With r2SCAN meta-GGA, we obtain for YHS in P-6m2 an electric field gradient V<sub>zz</sub> at Y of 3.97 ×10²¹ V/m², an asymmetry parameter η of the Y EFG tensor of 0.00, an electric field gradient V<sub>zz</sub> at H of -0.56 ×10²¹ V/m², an asymmetry parameter η of the H EFG tensor of 0.00, a magnitude of the H quadrupole coupling constant of 0.039 MHz and a position of the highest-frequency peak in the hydrogen NQR spectrum of 0.029 MHz.
With r2SCAN+rVV10, we obtain for C6H10BF4N3O2 in P21 an electric field gradient V<sub>zz</sub> at B of 0.133 ×10²¹ V/m², an asymmetry parameter η of the B EFG tensor of 0.99, a magnitude of the B quadrupole coupling constant of 0.130 MHz and a position of the highest-frequency peak in the boron NQR spectrum of 0.075 MHz.
With r2SCAN meta-GGA, we obtain for CuAg3Au4 in I4/mmm an electric field gradient V<sub>zz</sub> at Cu of -0.84 ×10²¹ V/m², an asymmetry parameter η of the Cu EFG tensor of 0.00, a magnitude of the Cu quadrupole coupling constant of 4.49 MHz and a position of the highest-frequency peak in the copper NQR spectrum of 2.24 MHz.
With r2SCAN meta-GGA, we obtain for BaPdTlPb in Cmc21 an electric field gradient V<sub>zz</sub> at Ba of -7.55 ×10²¹ V/m², an asymmetry parameter η of the Ba EFG tensor of 0.98, a magnitude of the Ba quadrupole coupling constant of 43.1 MHz, a position of the highest-frequency peak in the barium NQR spectrum of 24.7 MHz, an electric field gradient V<sub>zz</sub> at Pd of 5.73 ×10²¹ V/m² and an asymmetry parameter η of the Pd EFG tensor of 0.29.
Calculations on rubidium potassium magnesium hydride (RbKMg<sub>2</sub>H<sub>6</sub>) in P4/mmm with r2SCAN meta-GGA yield an electric field gradient V<sub>zz</sub> at Rb of -0.078 ×10²¹ V/m², an asymmetry parameter η of the Rb EFG tensor of 0.00, a magnitude of the Rb quadrupole coupling constant of 0.252 MHz, a position of the highest-frequency peak in the rubidium NQR spectrum of 0.126 MHz, an electric field gradient V<sub>zz</sub> at K of 0.031 ×10²¹ V/m² and an asymmetry parameter η of the K EFG tensor of 0.00.
Calculations on VGa<sub>12</sub>Al<sub>6</sub> intermetallic in R-3 with r2SCAN meta-GGA yield an electric field gradient V<sub>zz</sub> at V of 0.94 ×10²¹ V/m², an asymmetry parameter η of the V EFG tensor of 0.00, a magnitude of the V quadrupole coupling constant of 1.19 MHz, a position of the highest-frequency peak in the vanadium NQR spectrum of 0.254 MHz, an electric field gradient V<sub>zz</sub> at Al of -3.10 ×10²¹ V/m² and an asymmetry parameter η of the Al EFG tensor of 0.58.
Calculations on titanium vanadium gallium carbide (Ti<sub>2</sub>V<sub>4</sub>Ga<sub>3</sub>C<sub>3</sub>) in C2/c with r2SCAN meta-GGA yield an electric field gradient V<sub>zz</sub> at Ti of 1.12 ×10²¹ V/m², an asymmetry parameter η of the Ti EFG tensor of 0.58, a magnitude of the Ti quadrupole coupling constant of 6.70 MHz and a position of the highest-frequency peak in the titanium NQR spectrum of 1.39 MHz.
Calculations on Ca<sub>4</sub>BiSbS in Cmcm with r2SCAN+rVV10 yield an electric field gradient V<sub>zz</sub> at Bi of -26.5 ×10²¹ V/m², an asymmetry parameter η of the Bi EFG tensor of 0.03, a magnitude of the Bi quadrupole coupling constant of 271 MHz, a position of the highest-frequency peak in the bismuth NQR spectrum of 45.1 MHz, an electric field gradient V<sub>zz</sub> at Sb of -11.8 ×10²¹ V/m² and an asymmetry parameter η of the Sb EFG tensor of 0.04.